DFT results

Task: estimate the r2SCAN, with polar phonons by Feynman's polaron result for tetragonal double perovskite Sr2ZnWO6.
Answer: mass of the holes' large polaron 1.590 mₑ

Q: What does r2SCAN+rVV10, with polar phonons by Feynman's polaron give for K2HgSnSe4 [I-42m]?
A: The mass of the holes' large polaron is 1.544 mₑ.

Task: estimate the r²SCAN result for LiZnP [F-43m].
Answer: mass of the holes' large polaron 0.446 mₑ, Fröhlich coupling α of the electrons 0.44, binding of the electrons' large polaron 19.9 meV, Fröhlich coupling α of the holes 0.51, binding of the holes' large polaron 22.8 meV and mean energy of the longitudinal polar phonons 45 meV

Task: estimate the r²SCAN result for Th2N2Te [I4/mmm].
Answer: mass of the holes' large polaron 0.653 mₑ, Fröhlich coupling α of the holes 1.38, binding of the holes' large polaron 53.1 meV, mean energy of the longitudinal polar phonons 38 meV, electronic permittivity behind the polarons 8.48 and static permittivity behind the polarons 31.9